RPBE gives the (210) surface of NbSi (Pnma) (remark: on (210), next to Nb and Si) a RPBE energy barrier for dissociative chemisorption of N2(g) of 1.89 eV, a RPBE activation energy for N2* dissociation of 2.19 eV, a N2 dissociation TS energy (RPBE) of 1.886 eV and a RPBE dissociative adsorption energy of N2 (adjacent fragments) of 0.07 eV.